r2SCAN+rVV10 predicts that TlGeI3 [Pnma] has an rms displacement u_rms of I along [100] at T = 298 K of 0.150 Å, a r.m.s. amplitude of vibration of iodine parallel to the b axis at 298 K of 0.135 Å and an rms displacement of I along c at 298 K of 0.148 Å.
r2SCAN+rVV10 predicts that Hg1 Li1 O4 P1 [P-421m] has an rms displacement of O along c at 298 K of 0.110 Å and an rms thermal displacement of O atoms normal to the c axis at 298 K of 0.112 Å.
r²SCAN predicts that Ag1 F11 Na1 Zr2 [P-1] has an rms displacement u_rms of Zr along [100] at T = 298 K of 0.108 Å, a r.m.s. amplitude of vibration of zirconium parallel to the b axis at 298 K of 0.108 Å, an rms displacement of Zr along c at 298 K of 0.094 Å, an rms displacement u_rms of F along [100] at T = 298 K of 0.171 Å, a r.m.s. amplitude of vibration of fluorine parallel to the b axis at 298 K of 0.168 Å and an rms displacement of F along c at 298 K of 0.154 Å.
r²SCAN gives B1 Be2 F2 K1 O3 [R32] an rms displacement of O along c at 298 K of 0.167 Å, an rms thermal displacement of O atoms normal to the c axis at 298 K of 0.064 Å, an rms displacement of F along c at 298 K of 0.127 Å and an rms thermal displacement of F atoms normal to the c axis at 298 K of 0.150 Å.
r2SCAN+rVV10 predicts that C10H18N2O6Zn2 [P21/c] has an rms displacement u_rms of N along [100] at T = 298 K of 0.115 Å, a r.m.s. amplitude of vibration of nitrogen parallel to the b axis at 298 K of 0.103 Å, an rms displacement of N along c at 298 K of 0.113 Å, an rms displacement u_rms of H along [100] at T = 298 K of 0.178 Å, a r.m.s. amplitude of vibration of hydrogen parallel to the b axis at 298 K of 0.176 Å and an rms displacement of H along c at 298 K of 0.187 Å.
r²SCAN predicts that Ba5 La1 O6 [C2/m] has an rms displacement u_rms of Ba along [100] at T = 298 K of 0.092 Å, a r.m.s. amplitude of vibration of barium parallel to the b axis at 298 K of 0.091 Å, an rms displacement of Ba along c at 298 K of 0.092 Å, an rms displacement u_rms of La along [100] at T = 298 K of 0.078 Å, a r.m.s. amplitude of vibration of lanthanum parallel to the b axis at 298 K of 0.079 Å and an rms displacement of La along c at 298 K of 0.078 Å.
r2SCAN+rVV10 gives Cu1 In1 Mn2 Se4 [I-42m] an rms displacement of Cu along c at 298 K of 0.148 Å, an rms thermal displacement of Cu atoms normal to the c axis at 298 K of 0.145 Å, an rms displacement of Mn along c at 298 K of 0.122 Å, an rms thermal displacement of Mn atoms normal to the c axis at 298 K of 0.131 Å, an rms displacement of In along c at 298 K of 0.121 Å and an rms thermal displacement of In atoms normal to the c axis at 298 K of 0.120 Å.
r²SCAN gives O4 P1 Rh1 [Imma] an rms displacement u_rms of Rh along [100] at T = 298 K of 0.054 Å, a r.m.s. amplitude of vibration of rhodium parallel to the b axis at 298 K of 0.053 Å, an rms displacement of Rh along c at 298 K of 0.055 Å, an rms displacement u_rms of P along [100] at T = 298 K of 0.062 Å, a r.m.s. amplitude of vibration of phosphorus parallel to the b axis at 298 K of 0.058 Å and an rms displacement of P along c at 298 K of 0.058 Å.
r2SCAN+rVV10 gives Ag1 Cu1 Ga1 In1 Te4 [I-4] an rms displacement of Ag along c at 298 K of 0.160 Å, an rms thermal displacement of Ag atoms normal to the c axis at 298 K of 0.157 Å, an rms displacement of Cu along c at 298 K of 0.138 Å, an rms thermal displacement of Cu atoms normal to the c axis at 298 K of 0.143 Å, an rms displacement of In along c at 298 K of 0.126 Å and an rms thermal displacement of In atoms normal to the c axis at 298 K of 0.124 Å.
r²SCAN predicts that beta-Li5AlO4 has an rms displacement u_rms of O along [100] at T = 298 K of 0.078 Å, a r.m.s. amplitude of vibration of oxygen parallel to the b axis at 298 K of 0.081 Å and an rms displacement of O along c at 298 K of 0.079 Å.
r2SCAN+rVV10 gives Sr3Al2P4 [Pnnm] an rms displacement u_rms of P along [100] at T = 298 K of 0.099 Å, a r.m.s. amplitude of vibration of phosphorus parallel to the b axis at 298 K of 0.082 Å and an rms displacement of P along c at 298 K of 0.084 Å.
r²SCAN predicts that P3 Sn4 [R-3m] has an rms displacement of Sn along c at 298 K of 0.097 Å, an rms thermal displacement of Sn atoms normal to the c axis at 298 K of 0.099 Å, an rms displacement of P along c at 298 K of 0.097 Å and an rms thermal displacement of P atoms normal to the c axis at 298 K of 0.090 Å.
r²SCAN gives Ga1 O4 Ta1 [Pnc2] an rms displacement u_rms of O along [100] at T = 298 K of 0.069 Å, a r.m.s. amplitude of vibration of oxygen parallel to the b axis at 298 K of 0.072 Å and an rms displacement of O along c at 298 K of 0.073 Å.
r2SCAN+U+rVV10 gives MnPdO4 [C2/m] an rms displacement u_rms of O along [100] at T = 298 K of 0.092 Å, a r.m.s. amplitude of vibration of oxygen parallel to the b axis at 298 K of 0.070 Å and an rms displacement of O along c at 298 K of 0.070 Å.
r2SCAN+U gives Ni2 O6 Pd1 Ti1 [R3] an rms displacement of O along c at 298 K of 0.074 Å and an rms thermal displacement of O atoms normal to the c axis at 298 K of 0.068 Å.
r²SCAN predicts that Mg5CdO6 [C2/m] has an rms displacement u_rms of Mg along [100] at T = 298 K of 0.069 Å, a r.m.s. amplitude of vibration of magnesium parallel to the b axis at 298 K of 0.068 Å, an rms displacement of Mg along c at 298 K of 0.068 Å, an rms displacement u_rms of Cd along [100] at T = 298 K of 0.062 Å, a r.m.s. amplitude of vibration of cadmium parallel to the b axis at 298 K of 0.061 Å and an rms displacement of Cd along c at 298 K of 0.063 Å.
r2SCAN+U gives NaGe2VO6 [C2/c] an rms displacement u_rms of V along [100] at T = 298 K of 0.063 Å, a r.m.s. amplitude of vibration of vanadium parallel to the b axis at 298 K of 0.066 Å, an rms displacement of V along c at 298 K of 0.066 Å, an rms displacement u_rms of O along [100] at T = 298 K of 0.082 Å, a r.m.s. amplitude of vibration of oxygen parallel to the b axis at 298 K of 0.092 Å and an rms displacement of O along c at 298 K of 0.087 Å.
r²SCAN predicts that Ca2 Cu1 P3 Zn2 [P63/mmc] has an rms displacement of Ca along c at 298 K of 0.089 Å, an rms thermal displacement of Ca atoms normal to the c axis at 298 K of 0.088 Å, an rms displacement of Cu along c at 298 K of 0.101 Å, an rms thermal displacement of Cu atoms normal to the c axis at 298 K of 0.081 Å, an rms displacement of Zn along c at 298 K of 0.102 Å and an rms thermal displacement of Zn atoms normal to the c axis at 298 K of 0.092 Å.
r²SCAN gives KNaNdNbO5 [P4/nmm] an rms displacement of K along c at 298 K of 0.216 Å, an rms thermal displacement of K atoms normal to the c axis at 298 K of 0.128 Å, an rms displacement of Na along c at 298 K of 0.093 Å, an rms thermal displacement of Na atoms normal to the c axis at 298 K of 0.094 Å, an rms displacement of Nd along c at 298 K of 0.084 Å and an rms thermal displacement of Nd atoms normal to the c axis at 298 K of 0.070 Å.
r2SCAN+rVV10 gives Ag1 Al1 Cd2 Te4 [I-42m] an rms displacement of Ag along c at 298 K of 0.179 Å, an rms thermal displacement of Ag atoms normal to the c axis at 298 K of 0.175 Å, an rms displacement of Cd along c at 298 K of 0.152 Å, an rms thermal displacement of Cd atoms normal to the c axis at 298 K of 0.153 Å, an rms displacement of Al along c at 298 K of 0.119 Å and an rms thermal displacement of Al atoms normal to the c axis at 298 K of 0.124 Å.
r²SCAN predicts that Al1 Nb1 O4 [Pbcn] has an rms displacement u_rms of O along [100] at T = 298 K of 0.067 Å, a r.m.s. amplitude of vibration of oxygen parallel to the b axis at 298 K of 0.065 Å and an rms displacement of O along c at 298 K of 0.064 Å.
r2SCAN+U predicts that Cr1 Mn2 O4 [C2/c] has an rms displacement u_rms of Mn along [100] at T = 298 K of 0.070 Å, a r.m.s. amplitude of vibration of manganese parallel to the b axis at 298 K of 0.069 Å, an rms displacement of Mn along c at 298 K of 0.072 Å, an rms displacement u_rms of Cr along [100] at T = 298 K of 0.061 Å, a r.m.s. amplitude of vibration of chromium parallel to the b axis at 298 K of 0.062 Å and an rms displacement of Cr along c at 298 K of 0.060 Å.
r2SCAN+U predicts that HfVO4 [C2/m] has an rms displacement u_rms of O along [100] at T = 298 K of 0.084 Å, a r.m.s. amplitude of vibration of oxygen parallel to the b axis at 298 K of 0.098 Å and an rms displacement of O along c at 298 K of 0.082 Å.
r²SCAN gives Ca2 O6 Rh1 Zr1 [P21/c] an rms displacement u_rms of Zr along [100] at T = 298 K of 0.060 Å, a r.m.s. amplitude of vibration of zirconium parallel to the b axis at 298 K of 0.057 Å, an rms displacement of Zr along c at 298 K of 0.060 Å, an rms displacement u_rms of O along [100] at T = 298 K of 0.080 Å, a r.m.s. amplitude of vibration of oxygen parallel to the b axis at 298 K of 0.080 Å and an rms displacement of O along c at 298 K of 0.081 Å.